Computed values

- Ba2ZnSb2 (Ibam): PET-OMAD-S (machine-learned potential) volume of the conventional unit cell 692.8 Å³, number of atoms in the cell 20, volume per atom 34.64 Å³
- FeVO3 (Pna2_1): r2SCAN+U volume of the conventional unit cell 427.2 Å³, number of atoms in the cell 40
- Ag4Zn5Al (P4/mmm): r²SCAN volume of the conventional unit cell 155.7 Å³, number of formula units Z 1
- Ag16Zn8CrSn7Te8S24 (Cm): r2SCAN+rVV10 volume of the conventional unit cell (128 atoms) 3091 Å³
- Li2YCl5 (Cmcm): r2SCAN+rVV10 volume of the conventional unit cell 793.3 Å³, number of formula units Z 4
- Ga2As2Se3Te3 (P2/m): PET-MAD-S 1.6 (machine-learned potential) volume of the conventional unit cell 261.7 Å³, number of atoms in the cell 10, volume per atom 26.17 Å³
- CsMgScF6 (Imma): r²SCAN volume of the conventional unit cell 588.6 Å³, number of formula units Z 4, volume per atom 16.35 Å³
- ScMg3Zr3 (P6_3/m): r²SCAN volume of the conventional unit cell 319.3 Å³, number of atoms in the cell 14
- MgSb4O8 (P-1): GGA-PBEsol volume of the conventional unit cell 185.3 Å³, number of atoms in the cell 13
- Mg3SnSTe3 (Cm): HSE volume of the conventional unit cell 409.8 Å³, number of formula units Z 2, volume per atom 25.61 Å³
- La4Cu3MoO12 (R3m): r²SCAN volume of the conventional unit cell (hexagonal axes) 904.2 Å³, number of atoms in the cell 60, volume per atom 15.07 Å³
- Nb8Ag (I4/mmm): r2SCAN+SOC volume of the conventional unit cell (Z = 2) 323.8 Å³
- Y3Al (Pm-3m): r²SCAN volume of the conventional unit cell 109.5 Å³, number of atoms in the cell 4, volume per atom 27.38 Å³
- Pt (I4/mmm): MEAM (force field) volume of the conventional unit cell (2 atoms) 30.16 Å³, volume per atom 15.08 Å³
- CaPbMg4S6O24 (P-3): GGA-PBE volume of the conventional unit cell (36 atoms) 480.1 Å³
- NbMoW (Imma): r2SCAN+SOC volume of the conventional unit cell 207.1 Å³, number of atoms in the cell 12
- BTe (R-3m): optB88-vdW volume of the conventional unit cell (hexagonal axes, Z = 6) 253.5 Å³, volume per atom 21.13 Å³
- BaTaO3 (Pm-3m): GGA-PBEsol volume of the conventional unit cell 67.68 Å³, number of formula units Z 1
- SrCaVMoO6 (P2_1): r²SCAN volume of the conventional unit cell 233.6 Å³, number of formula units Z 2
- Ga4GeAs3 (P-43m): r²SCAN volume of the conventional unit cell (Z = 1) 183.2 Å³
- MnTe2 (P-3m1): r2SCAN+rVV10 volume of the conventional unit cell 79.38 Å³, number of formula units Z 1, volume per atom 26.46 Å³
- Y2Pd2B2CN (P4mm): r²SCAN volume of the conventional unit cell 106.2 Å³, number of atoms in the cell 8
- wurtzite ZnS (P63mc): GGA-PBE volume of the conventional unit cell (4 atoms) 80.71 Å³
- Al2CS (R-3m): optB88-vdW volume of the conventional unit cell (hexagonal axes, Z = 3) 147.3 Å³